Simulation summary

* orthorhombic Si₇C [No. 25]: LDA cell volume 134.9 Å³, number of formula units Z 1
* monoclinic strontium orthoborate [No. 12]: r²SCAN unit-cell volume (Z = 2) 293.5 Å³
* ferroelectric LiNbO3 [R3c]: r²SCAN unit cell volume (hexagonal axes, Z = 6) 317.4 Å³
* rhombohedral Y₂NO [No. 166]: r²SCAN conventional cell volume (hexagonal axes, Z = 3) 170.4 Å³
* tetragonal Pd₂AuZn₃ intermetallic [No. 123]: PET-MAD-S 1.6 (machine-learned potential) cell volume (Z = 1) 87.26 Å³
* beta-cristobalite silicon dioxide [No. 122]: r²SCAN cell volume (Z = 4) 180.4 Å³
* tetragonal Mn₄Ir₃Al₄ intermetallic [No. 107]: r²SCAN volume of the unit cell 323.0 Å³, number of formula units Z 2
* Y2AgSi3 [P-6m2]: r²SCAN conventional cell volume (Z = 1) 119.5 Å³
* monoclinic TlAgMgCdSe₄ [No. 7]: r²SCAN unit cell volume 454.6 Å³, number of atoms in the cell 16
* BaCa2MgSi2O8 [P-3m1]: r²SCAN cell volume 173.2 Å³, number of formula units Z 1
* tetragonal CdMnTe₂ (cadmium manganese telluride) [No. 123]: PET-OMat-S (machine-learned potential) (remark: not the ground state) unit cell volume 107.5 Å³, number of atoms in the cell 4
* In2GaAlN4 [P3m1]: MACE-MPA-0 (machine-learned potential) unit-cell volume 108.7 Å³, number of atoms in the cell 8